Calculated properties

stannite copper zinc silicon sulfide, silicon-on-zinc antisite (Si_Zn) | r2SCAN with HSE06 band edges | unpaired-electron count n_unp at a net charge of +2 0.00 | unpaired-electron count n_unp at a net charge of +1 1 | unpaired-electron count n_unp at a net charge of 0 0.00 | unpaired-electron count n_unp at a net charge of -1 1
YTa3N6(130) slab (Pmc21) | DFT (r2SCAN) | specific surface energy 1.15 J m-2
4H-silicon carbide, silicon-vacancy-assisted migration of silicon-site phosphorus, charge state +1 | RPA+ on r2SCAN's orbitals (remark: The program warned of excitonic_instability at the lowest form or on the highest hop, so an electronic state may not be the lowest; At the highest saddle the closed shell isn't the lowest electronic state; If the spin changes on the way, to 2 unpaired electrons, the barrier in r2SCAN could be as low as 5.53 eV; If the spin changes on the way, to 2 unpaired electrons, the barrier in HSE06 could be as low as 6.24 eV; r2SCAN's gap at that k-point is only 0.26 eV in one structure, and the RPA is unsure at small gaps; this method missed its lab check) | migration barrier in the (0 0 1) plane 6.42 eV
FeNi5 (C2/m) | DFT (r2SCAN) | calculated band gap 0.00 eV
germanium(IV) sulfide (I-42d), electrons in the conduction band | HSE06+SOC | largest ratio of power factor to scattering time at 300 K 11 ×10¹⁰ W/(m K² s) | largest ratio of power factor to scattering time at 600 K 34 ×10¹⁰ W/(m K² s) | largest ratio of power factor to scattering time at 900 K 54 ×10¹⁰ W/(m K² s)
BeAg2TiSe4 (I-4), at 1 gigapascals | CAM-B3LYP | calculated lowest direct bandgap 5.117 eV
Na2NiSi4O10 (P-1) | r2SCAN+U | electron effective mass along an axis tilted 5 degrees from [110] 2.5 m₀ | electron effective mass along an axis tilted 10 degrees from [1−10] 10 m₀ | m_e* (⊥ ab) 20 m₀
lanthanum aluminum oxide (P-1) | DFT (r2SCAN) | elastic constant C44 37.7 GPa | elastic constant C55 36.6 GPa | elastic constant C66 49.4 GPa | elastic constant C14 1.0 GPa | elastic constant C15 15.3 GPa | elastic constant C16 -17.3 GPa